Computed values

TaSi (P-6m2) was studied in MACE-MPA-0 (machine-learned potential) (remark: doubtful: it relaxed to a cell whose proportions differ from the given one's by over 8%), where its conventional cell volume (Z = 1) equals 31.98 Å³ and its volume per atom equals 15.99 Å³. C9H12Cl2NO4P (P-1) was studied in r2SCAN+rVV10, where its unit cell volume (Z = 2) equals 598.0 Å³. Ca2Lu2O5 (R-3m) was studied in r2SCAN+rVV10, where its volume of the unit cell (hexagonal axes) equals 718.2 Å³ and its number of atoms in the cell equals 54. Within DFT-LDA, YAgCuSi2 (I-4m2) is found to have a unit cell volume (Z = 2) of 161.8 Å³ and a volume per atom of 16.18 Å³. Within GGA-PBEsol, Sr4Bi2O (I4mm) is found to have a cell volume (Z = 2) of 431.5 Å³. InTeI (P21/c) was studied in r2SCAN+rVV10, where its unit cell volume (Z = 4) equals 467.9 Å³. PuZn3P3 (Cmcm) was studied in r²SCAN, where its cell volume V (28 atoms) equals 546.3 Å³. In3AlAs2P2 (P3m1) was studied in mBEEF, where its volume of the conventional unit cell equals 205.6 Å³ and its number of atoms in the cell equals 8. Sr2Ru4Ge2AsP (Amm2) was studied in HSE, where its volume of the unit cell equals 372.5 Å³, its number of formula units Z equals 2 and its volume per atom equals 18.62 Å³. Within r²SCAN, TiWN (Cm) is found to have a cell volume V (18 atoms) of 217.5 Å³. MgTiO3 (P4mm) was studied in PBE+U, where its conventional cell volume equals 65.20 Å³ and its number of atoms in the cell equals 5. MgSc4HfN6 (C2/m) was studied in r²SCAN, where its volume of the conventional unit cell equals 271.2 Å³ and its number of atoms in the cell equals 24. 1T-iridium ditelluride was studied in GGA-PBEsol, where its cell volume equals 71.55 Å³ and its number of formula units Z equals 1. Within r2SCAN+rVV10, tantalum monosulfide (I41md) is found to have a cell volume of 121.7 Å³, a number of formula units Z of 4 and a volume per atom of 15.21 Å³. Ti5Sb (Cmmm) was studied in r²SCAN, where its volume of the conventional unit cell equals 213.8 Å³, its number of formula units Z equals 2 and its volume per atom equals 17.82 Å³. CoAl2 (Cmmm) was studied in SevenNet-l3i5 (machine-learned potential), where its unit cell volume (Z = 4) equals 154.0 Å³.